DFT results

Na₃Co(AsO₄)(BO₃) (P2₁/m, #11)
functional: r2SCAN+U
4p-projected electron count per As site in the occupied bands: 1.2
DOS-weighted average of E − E_VBM over occupied As 4p states: -5.01 eV
2p-projected electron count per O site in the occupied bands: 5.0
DOS-weighted average of E − E_VBM over occupied O 2p states: -2.50 eV

MnCo (Pm3̄m, #221)
functional: r2SCAN meta-GGA
3d-projected electron count per Mn site in the occupied bands: 5.8
centroid of the occupied Mn 3d PDOS (E_F = 0): -2.14 eV
3d-projected electron count per Co site in the occupied bands: 7.9
centroid of the occupied Co 3d PDOS (E_F = 0): -1.86 eV

C₂₉H₃₃BNO₂P (P1, #1)
functional: r2SCAN+rVV10
2p-projected electron count per C site in the occupied bands: 2.9
DOS-weighted average of E − E_VBM over occupied C 2p states: -4.73 eV
1s-projected electron count per H site in the occupied bands: 0.7
DOS-weighted average of E − E_VBM over occupied H 1s states: -5.21 eV
2p-projected electron count per B site in the occupied bands: 2.8
DOS-weighted average of E − E_VBM over occupied B 2p states: -1.89 eV

Ba₂Rh₄Sn₃Bi (P4̄m2, #115)
functional: r2SCAN meta-GGA
5p-projected electron count per Ba site in the occupied bands: 6.0
centroid of the occupied Ba 5p PDOS (E_F = 0): -13.38 eV
4d-projected electron count per Rh site in the occupied bands: 8.6
centroid of the occupied Rh 4d PDOS (E_F = 0): -2.17 eV
5s-projected electron count per Sn site in the occupied bands: 1.5
centroid of the occupied Sn 5s PDOS (E_F = 0): -7.64 eV

Pd₈Ge₂S (C2/m, #12)
functional: r2SCAN meta-GGA
4d-projected electron count per Pd site in the occupied bands: 9.3
centroid of the occupied Pd 4d PDOS (E_F = 0): -3.01 eV
4s-projected electron count per Ge site in the occupied bands: 1.4
centroid of the occupied Ge 4s PDOS (E_F = 0): -9.68 eV
4p-projected electron count per Ge site in the occupied bands: 2.7
centroid of the occupied Ge 4p PDOS (E_F = 0): -4.45 eV

La₂Rh₃AuGa₄ (P4̄m2, #115)
functional: r2SCAN meta-GGA
5d-projected electron count per La site in the occupied bands: 2.0
centroid of the occupied La 5d PDOS (E_F = 0): -2.68 eV
4f-projected electron count per La site in the occupied bands: 0.2
centroid of the occupied La 4f PDOS (E_F = 0): -1.82 eV
4d-projected electron count per Rh site in the occupied bands: 8.4
centroid of the occupied Rh 4d PDOS (E_F = 0): -2.45 eV

Ca2Rh4PtB4 (Fmmm)
functional: r2SCAN meta-GGA
4d-projected electron count per Rh site in the occupied bands: 8.3
centroid of the occupied Rh 4d PDOS (E_F = 0): -3.53 eV
5d-projected electron count per Pt site in the occupied bands: 8.8
centroid of the occupied Pt 5d PDOS (E_F = 0): -4.58 eV
2p-projected electron count per B site in the occupied bands: 2.5
centroid of the occupied B 2p PDOS (E_F = 0): -4.24 eV

RbEuBi (P4/nmm)
functional: r2SCAN+rVV10
4p-projected electron count per Rb site in the occupied bands: 6.0
DOS-weighted average of E − E_VBM over occupied Rb 4p states: -12.82 eV
5d-projected electron count per Eu site in the occupied bands: 1.3
4f-projected electron count per Eu site in the occupied bands: 6.9
DOS-weighted average of E − E_VBM over occupied Eu 4f states: -0.08 eV
6s-projected electron count per Bi site in the occupied bands: 1.6

C₁₄H₁₀N₄O₃ (P1̄, #2)
functional: r2SCAN+rVV10
2p-projected electron count per N site in the occupied bands: 3.0
DOS-weighted average of E − E_VBM over occupied N 2p states: -6.62 eV

Na₂AcTcN₄ (Pmn2₁, #31)
functional: r2SCAN meta-GGA
2p-projected electron count per N site in the occupied bands: 4.0
DOS-weighted average of E − E_VBM over occupied N 2p states: -1.91 eV

tin(II) metaphosphate (P2₁/c, #14)
functional: r2SCAN+rVV10
2p-projected electron count per O site in the occupied bands: 5.0
DOS-weighted average of E − E_VBM over occupied O 2p states: -3.96 eV

half-Heusler ZrCoBi
functional: r2SCAN meta-GGA
6p-projected electron count per Bi site in the occupied bands: 3.6
DOS-weighted average of E − E_VBM over occupied Bi 6p states: -3.18 eV

Mo2SiP (Imm2)
functional: r2SCAN meta-GGA
4d-projected electron count per Mo site in the occupied bands: 5.5
centroid of the occupied Mo 4d PDOS (E_F = 0): -3.13 eV
3p-projected electron count per Si site in the occupied bands: 2.6
centroid of the occupied Si 3p PDOS (E_F = 0): -3.78 eV
3p-projected electron count per P site in the occupied bands: 3.4
centroid of the occupied P 3p PDOS (E_F = 0): -4.83 eV

magnesium orthosilicate (P3̄m1, #164)
functional: r2SCAN meta-GGA
3p-projected electron count per Si site in the occupied bands: 0.9
DOS-weighted average of E − E_VBM over occupied Si 3p states: -3.91 eV
2p-projected electron count per O site in the occupied bands: 5.3
DOS-weighted average of E − E_VBM over occupied O 2p states: -2.27 eV

RaCaAs2 (P-6m2)
functional: r2SCAN+rVV10
4s-projected electron count per As site in the occupied bands: 1.8
centroid of the occupied As 4s PDOS (E_F = 0): -9.98 eV
4p-projected electron count per As site in the occupied bands: 4.5
centroid of the occupied As 4p PDOS (E_F = 0): -1.91 eV

La₂Au₄Ge₃Sb (P4̄m2, #115)
functional: r2SCAN meta-GGA
5p-projected electron count per Sb site in the occupied bands: 3.4
centroid of the occupied Sb 5p PDOS (E_F = 0): -3.85 eV